Computed values

InGa3P3Sb (space group R3m); GGA-PBEsol; lowest Γ-point phonon frequency excluding acoustic modes (imaginary reported as negative) 42.05 cm⁻¹